full-Heusler MnRu2Ge by r²SCAN with spin–orbit coupling => orbital moment μ_L of Ru with magnetisation parallel to [1 1 −1] -0.021 Bohr magnetons, orbital moment μ_L of Ru with magnetisation parallel to [1 −1 0] -0.005 Bohr magnetons
Y2PtS in Cmcm by r2SCAN => Fermi-level DOS including spin-orbit effects 0.43 per eV per atom, binding energy per atom relative to free atoms (SOC included) 5.85 eV per atom